According to r²SCAN+U, VCrSrO5 [C2/c] (remark: elastically unstable) has a stiffness matrix element C46 of 24.6 GPa.

According to r²SCAN, Al3GaN4 [Pm] has a stiffness matrix element C44 of 129 GPa, a stiffness matrix element C55 of 114 GPa, a stiffness matrix element C66 of 114 GPa, a stiffness matrix element C15 of 0.0 GPa, a stiffness matrix element C25 of -1.2 GPa and a stiffness matrix element C35 of 0.7 GPa.